Calculated properties

lanthanum tin oxide La6Sn3O2 [I4/mmm, No. 139] by MACE-MPA-0 (machine-learned potential) => volume of the conventional unit cell 644.8 Å³, number of atoms in the cell 22
Si2Se3S [P2_1, No. 4] by r²SCAN+D4 => unit cell volume 309.5 Å³, number of formula units Z 2
potassium sodium palladium fluoride K2NaPdF6 [I4/mmm, No. 139] by DFT (r2SCAN) => unit cell volume 298.4 Å³, number of formula units Z 2
calcium copper scandium telluride CaCuScTe3 [Pnma, No. 62] by r²SCAN+rVV10 => unit-cell volume (Z = 4) 630.0 Å³
lead mercury sulfide PbHgS2 [P-4m2, No. 115] by PET-OMat-S (machine-learned potential) => conventional cell volume (Z = 1) 126.1 Å³
layered LiNiO2 [R-3m] by DFT-PBEsol => cell volume (hexagonal axes, Z = 3) 98.95 Å³
rock-salt GeS [Fm-3m] by LAK => unit cell volume 168.2 Å³, number of formula units Z 4, volume per atom 21.03 Å³
UCoNi intermetallic [Cmcm, No. 63] by DFT (r2SCAN) => volume of the unit cell 339.8 Å³, number of atoms in the cell 24
Fe3Co2Ni [P-3m1] by SevenNet-0 (machine-learned potential) => volume of the unit cell (6 atoms) 69.55 Å³, volume per atom 11.59 Å³
cadmium cobalt oxide CdCo2O3 [Cm, No. 8] by CHGNet 0.3.0 (machine-learned potential) => unit cell volume (Z = 4) 328.9 Å³
lanthanum iron aluminum oxide La3FeAl2O9 [P4/mmm, No. 123] by PET-OMat-S (machine-learned potential) => unit cell volume (Z = 1) 168.4 Å³
Pb2BrF3 [P31m, No. 157] by DFT-PBE => unit-cell volume (Z = 3) 381.1 Å³, volume per atom 21.17 Å³
cubic ZrO2 [Fm-3m, No. 225] by DFT (LDA) => cell volume 126.8 Å³, number of atoms in the cell 12
CsRbAg6Te3S [Cm, No. 8] by MACE-MPA-0 (machine-learned potential) => conventional cell volume 898.1 Å³, number of formula units Z 2, volume per atom 37.42 Å³
Al3B5N8 [P3m1, No. 156] by r²SCAN+D3(BJ) => cell volume V 160.9 Å³, number of formula units Z 1
hexagonal MoP by DFT-PBEsol => unit cell volume (Z = 1) 28.26 Å³, volume per atom 14.13 Å³
ScOs2Si2 [I4/mmm] by r²SCAN+rVV10 => volume of the conventional unit cell 157.6 Å³, number of formula units Z 2, volume per atom 15.76 Å³
titanium arsenide TiAs [P6_3/mmc, No. 194] by DFT-PBE => cell volume V (Z = 4) 139.9 Å³, volume per atom 17.48 Å³
Ta2AsP [R3m] by DFT-PBEsol => unit cell volume (hexagonal axes) 196.8 Å³, number of formula units Z 3
BiSb3V4O16 [P2, No. 3] by hybrid DFT (HSE06) => unit cell volume (24 atoms) 324.6 Å³
BaYSn2 intermetallic [P4/mmm, No. 123] by DFT (r2SCAN) => unit cell volume 128.3 Å³, number of atoms in the cell 4
ordered V2NbMo0.5W0.5Se8 [Amm2, No. 38] by rVV10 => volume of the unit cell 1038 Å³, number of atoms in the cell 48
HfZrN2 [P63/mmc] by DFT (r2SCAN) => conventional cell volume (8 atoms) 95.04 Å³
lead calcium vanadium oxide PbCaV2O6 [P4/mmm, No. 123] by SevenNet-0 (machine-learned potential) => unit cell volume 118.2 Å³, number of atoms in the cell 10
ZrCuSn2 intermetallic [P4/nmm, No. 129] by DFT-PBEsol => volume of the unit cell 156.3 Å³, number of atoms in the cell 8
Bi4(O2)F10 [P-1, No. 2] by r²SCAN+rVV10 => unit cell volume (16 atoms) 212.5 Å³
SiO2 [I-42d, No. 122] by DFT (r2SCAN) => volume of the unit cell (Z = 4) 179.3 Å³
InF [Pbcm] by r²SCAN+rVV10 => conventional cell volume (8 atoms) 150.2 Å³
MnP-type RhSb by DFT (r2SCAN) => unit-cell volume 149.3 Å³, number of atoms in the cell 8
Ag7In intermetallic [Fm-3m, No. 225] by DFT (r2SCAN) => volume of the unit cell (Z = 4) 569.5 Å³
hafnium vanadium oxide Hf7VO16 [P1, No. 1] by r²SCAN0 => cell volume (24 atoms) 270.2 Å³
Mg3Cu2Tl [P4/mmm] by DFT (r2SCAN) => cell volume (Z = 1) 109.1 Å³